compound, symmetry, functional, remark, result
glassy zirconium silicon oxide (Zr0.67Si0.33O2), -, r2SCAN, a learned potential made the glass, static dielectric constant 14.827
Ca2F7Sr, "Cm, monoclinic", r2SCAN, -, calculated band gap 1.29 eV
NaH(100) (Fm-3m)/AlAsO4(01-12) (P3121), -, r2SCAN+rVV10, -, shortest distance across 1.03 Å
dietzeite (Ca2CrO4(IO3)2·H2O), -, r2SCAN shifted to the HSE06 gap, -, refractive index at long wavelengths 1.91; electronic permittivity 3.65; refractive index at 589 nm 1.96; birefringence at long wavelengths 0.035; birefringence at 589 nm 0.035; Abbe number 24